Computed values

1. LaMoO₃(1 2 1) (Pnma), slab: large: learned potential, on a structure that it relaxed and DFT didn't E_ads(N) from an ML potential on its own relaxed geometry without DFT relaxation -2.13 eV, E_ads(O) from an ML potential on its own relaxed geometry without DFT relaxation -2.25 eV, E_ads(N) − E_ads(O) from an MLIP (MLIP-relaxed structure, no DFT relaxation) 0.13 eV